La2BiNiO6 (P2_1/c) by r²SCAN+U → heat of formation -2.5 eV/atom
NbOI2 (C2) by r²SCAN+rVV10 → heat of formation -1.5 eV/atom
Cs2LaF5 (Cmcm) by PBE0 → heat of formation -3.6 eV/atom
CuMnO2 (Pnma) by r²SCAN+U → heat of formation -1.5 eV/atom
K2Mn2Si3O9 (Pc) by r²SCAN+U → heat of formation -2.7 eV/atom
Th2C (Fd-3m) by DFT-r2SCAN → heat of formation -0.3 eV/atom
PbAt2 (P6_3mc) by r²SCAN+rVV10 → heat of formation -0.6 eV/atom
Mg2Ti2Pd (I4/mmm) by DFT-r2SCAN → heat of formation -0.1 eV/atom
Au4Ga3Pb3 (P3m1) by AM05 → heat of formation 0.0 eV/atom
SrEuH2I2 (P4mm) by r²SCAN+rVV10 → heat of formation -1.4 eV/atom
In2Al2Bi3As (Cmm2) by DFT-r2SCAN → heat of formation -0.1 eV/atom
BaCa3Se4 (R-3m) by r²SCAN+rVV10 → heat of formation -2.3 eV/atom
Zr2TiIr2In3 (Amm2) by DFT-r2SCAN → heat of formation -0.7 eV/atom
C20H14S2 (P21/c) by r²SCAN+rVV10 → heat of formation 0.0 eV/atom
PbAg2SnS4 (Imma) by PET-MAD-S 1.6 (machine-learned potential) → heat of formation -0.3 eV/atom
LaPtZnAl2 (I4mm) by DFT-r2SCAN → heat of formation -0.9 eV/atom